DFT results

Q: What does r2SCAN+rVV10 with HSE06 band edges give for interstitial Bi in BiCuO2 (space group P21/m) (remark: further charges may be stable)?
A: The zero-phonon line for hole capture in charge state -1 is 1.46 eV, the Franck–Condon shift for hole capture at charge -1 is 0.41 eV, the ⟨ħω⟩ (h⁺ capture, initial q = -1) is 26 meV, the classical barrier ΔE_b for non-radiative hole capture in the -1 charge state is 0.67 eV, the luminescence peak if a centre of charge -1 captures a hole radiatively is 1.05 eV and the photoluminescence linewidth at 300 K for recombination of a valence-band hole with the defect in charge state -1 is 0.36 eV.

Q: What does r2SCAN with HSE06 band edges give for substitutional F on the O site in CsScMo₂O₈ (space group P-3m1) (site 2d at 1/3 2/3 0.06) (remark: further charges may be stable)?
A: The zero-phonon line for hole capture in charge state 0 is 3.97 eV, the Franck–Condon shift for hole capture at charge 0 is 1.30 eV, the ⟨ħω⟩ (h⁺ capture, initial q = 0) is 82 meV, the lower-bound Huang-Rhys factor for capture of a hole by the defect with charge 0 is 15.8, the classical barrier ΔE_b for non-radiative hole capture in the 0 charge state is 1.37 eV and the luminescence peak if a centre of charge 0 captures a hole radiatively is 2.67 eV.